Simulation summary

Formula	Space group	Method	Result
monoclinic Rb4Au2ICl	No. 10	r2SCAN+rVV10	energy above hull 77 meV/atom; cohesive energy 2.77 eV/atom; density 4.53 g/cm³; formation energy with spin-orbit coupling -1.014 eV/atom
Ba2NF	P-3m1	DFT-r2SCAN	energy above hull 0.0 meV/atom; cohesive energy 4.40 eV/atom; density 5.75 g/cm³
tetragonal SrMg2Hf2O7	No. 139	DFT-r2SCAN	energy above hull 74 meV/atom; cohesive energy 6.54 eV/atom; density 6.74 g/cm³; formation energy with spin-orbit coupling -3.387 eV/atom
monoclinic C7H11Cl4N2Sb	No. 15	r2SCAN+rVV10	energy above hull 148 meV/atom; cohesive energy 4.24 eV/atom; density 2.10 g/cm³; formation energy with spin-orbit coupling -0.345 eV/atom
Fe3Sb4O6F6	R3m	r2SCAN+U	energy above hull 7 meV/atom; density 5.04 g/cm³; formation energy with spin-orbit coupling -1.974 eV/atom
rhombohedral Na2BaMnI6	No. 146	r2SCAN+U+rVV10	energy above hull 75 meV/atom; density 4.24 g/cm³; formation energy with spin-orbit coupling -1.380 eV/atom
monoclinic Ca2YbNbO6	No. 7	DFT-r2SCAN	energy above hull 36 meV/atom; cohesive energy 6.23 eV/atom; density 5.67 g/cm³; formation energy with spin-orbit coupling -3.276 eV/atom
trigonal Ba4Ta2O9	No. 165	DFT-r2SCAN	energy above hull 85 meV/atom; cohesive energy 6.46 eV/atom; density 6.76 g/cm³; formation energy with spin-orbit coupling -3.146 eV/atom
monoclinic Tl3Y2PuSe6	No. 12	r2SCAN+rVV10	energy above hull 0.0 meV/atom; cohesive energy 4.51 eV/atom; density 7.20 g/cm³; formation energy with spin-orbit coupling -1.492 eV/atom
TlSc3(BO3)4	R32	DFT-r2SCAN	energy above hull 21 meV/atom; cohesive energy 6.51 eV/atom; density 4.42 g/cm³; formation energy with spin-orbit coupling -2.853 eV/atom
K2SrP2O6	C2/m	DFT-r2SCAN	energy above hull 21 meV/atom; cohesive energy 5.12 eV/atom; density 3.08 g/cm³
monoclinic K2UTiS6	No. 8	DFT-r2SCAN	energy above hull 93 meV/atom; cohesive energy 4.40 eV/atom; density 3.80 g/cm³; formation energy with spin-orbit coupling -1.454 eV/atom